Calculations on KLaPdO3 in No. 12 with r2SCAN+rVV10 yield a magnetic moment of 0.00 μB per formula unit. Calculations on MgPtTe2Br2 in No. 156 with r2SCAN+rVV10 yield a net magnetic moment per formula unit of 0.00 μB. Calculations on hexagonal lithium cadmium borate with r²SCAN yield a net moment of 0.00 μB/formula unit. With GGA-PBE, we obtain for Mg2FeVO6 in No. 123 (remark: another spin order may be lower) a net magnetic moment of 2.35 μB/formula unit. Calculations on LaPd6Al in No. 139 with r²SCAN yield a total magnetic moment per formula unit of 0.00 μB. With r²SCAN, we obtain for DyAuSi in No. 187 (remark: 4f moments left out) a net magnetic moment of 0.00 μB per formula unit. Calculations on molybdenum boron carbide in No. 63 with r²SCAN yield a magnetic moment per formula unit of 0.00 μB. Calculations on MgNi2O3 in No. 65 with HSE (remark: doubtful: the run may have ended in a false, metastable or unconverged electronic or spin state) yield a total magnetic moment of 0.00 μB/formula unit. With r2SCAN+rVV10, we obtain for Ba(IO3)2 in C2 a total magnetic moment per formula unit of 0.00 μB. With r²SCAN, we obtain for La2In in No. 187 a magnetic moment of 0.00 μB per formula unit. With GGA-PBEsol, we obtain for PbV2SnO6 in Fm-3m (remark: another spin order may be lower) a net moment of 0.62 μB/formula unit. With r²SCAN, we obtain for Co3Ni2Cu in No. 12 (remark: another spin order may be lower) a magnetic moment of 6.72 μB per formula unit. With GGA-PBEsol, we obtain for HfTiRhCu3 in No. 99 a total magnetic moment of 0.13 μB/formula unit. Calculations on Sr2LuFeO6 in No. 225 with HSE (remark: not the ground state) yield a total magnetic moment per formula unit of 3.0 μB. With r²SCAN, we obtain for Co5AgAl6 in No. 65 (remark: another spin order may be lower) a magnetic moment of 3.12 μB/formula unit. Calculations on FeCoPdNi in No. 47 with r²SCAN (remark: another spin order may be lower) yield a net magnetic moment per formula unit of 6.11 μB. With HSE, we obtain for Fe2Co2Al7 in No. 12 a total spin moment of 6.11 μB/formula unit. Calculations on SrMgCd in No. 189 with r²SCAN (remark: the magnetic order is undecided) yield a magnetic moment of 0.15 μB/formula unit. Calculations on orthorhombic La2CoO4 with HSE (remark: other calculations of this phase find no net moment) yield a net moment of 3.00 μB per formula unit. Calculations on chalcopyrite CuBSe2 in No. 122 with r²SCAN yield a net magnetic moment per formula unit of 0.00 μB. Calculations on Ti2Se5 in No. 2 with r2SCAN+rVV10 yield a total magnetic moment of 0.00 μB per formula unit. Calculations on V4NiB4 in Immm with r²SCAN (remark: the magnetic order is undecided) yield a magnetic moment of 0.00 μB/formula unit. With r2SCAN+U, we obtain for SrIn2CrF8 in No. 2 a total magnetic moment of 4.00 μB/formula unit. With r2SCAN+rVV10, we obtain for RbCl·H2O in No. 25 a net moment of 0.00 μB/formula unit.